BaYAuTe2Se [Cmcm], electrons / HSE06 with spin–orbit coupling / maximum PF/τ at room temperature: 3.8 ×10¹⁰ W/(m K² s) / maximum PF/τ at 600 K: 12 ×10¹⁰ W/(m K² s) / maximum PF/τ at 900 K: 23 ×10¹⁰ W/(m K² s)
SnTe [R3m], holes / HSE06 with spin–orbit coupling / maximum power factor per unit relaxation time (PF/τ) for Seebeck magnitudes ≥ 100 μV/K at 600 K: 88 ×10¹⁰ W/(m K² s)
HgCd3S4 [Pmn21], holes / HSE06 with spin–orbit coupling / maximum PF/τ at room temperature: 10 ×10¹⁰ W/(m K² s) / maximum PF/τ at 600 K: 30 ×10¹⁰ W/(m K² s) / maximum PF/τ at 900 K: 50 ×10¹⁰ W/(m K² s)
Ca2In2O5 [Ima2], mobile holes (h⁺) / HSE06 with spin–orbit coupling / maximum PF/τ at room temperature: 8.5 ×10¹⁰ W/(m K² s) / maximum PF/τ at 600 K: 16 ×10¹⁰ W/(m K² s) / maximum PF/τ at 900 K: 22 ×10¹⁰ W/(m K² s)
Hg3BeTe4 [P-43m], electron carriers / r²SCAN with spin–orbit coupling (remark: The undoped crystal's own electrons and holes change the coefficient by 10 μV/K or more up to 10¹⁸ per cm³ at 600 K and up to 10¹⁸ at 900 K, and the second set's often at heavier doping and lower temperature too. Those values hang on the gap, and on giving electrons and holes the same relaxation time. r2SCAN usually makes a gap too narrow. HSE06 gives these bands a gap of 0.63 eV) / maximum power factor per unit relaxation time (PF/τ) for Seebeck magnitudes ≥ 100 μV/K at room temperature: 0.71 ×10¹⁰ W/(m K² s) / maximum power factor per unit relaxation time (PF/τ) for Seebeck magnitudes ≥ 100 μV/K at 600 K: 2.1 ×10¹⁰ W/(m K² s)
Ag4SnP10 [R3m], electrons / HSE06 with spin–orbit coupling / maximum power factor per unit relaxation time (PF/τ) for Seebeck magnitudes ≥ 100 μV/K at room temperature: 1.4 ×10¹⁰ W/(m K² s) / maximum power factor per unit relaxation time (PF/τ) for Seebeck magnitudes ≥ 100 μV/K at 600 K: 3.7 ×10¹⁰ W/(m K² s) / maximum power factor per unit relaxation time (PF/τ) for Seebeck magnitudes ≥ 100 μV/K at 900 K: 8.5 ×10¹⁰ W/(m K² s)
HoAsO4 [I41/amd], electrons / hybrid DFT (HSE06) / maximum PF/τ at room temperature: 2.7 ×10¹⁰ W/(m K² s) / maximum PF/τ at 600 K: 7.5 ×10¹⁰ W/(m K² s) / maximum PF/τ at 900 K: 13 ×10¹⁰ W/(m K² s)
orthorhombic RbClO4, electron carriers / HSE06 with spin–orbit coupling / maximum PF/τ at 600 K: 8.4 ×10¹⁰ W/(m K² s) / maximum PF/τ at 900 K: 15 ×10¹⁰ W/(m K² s)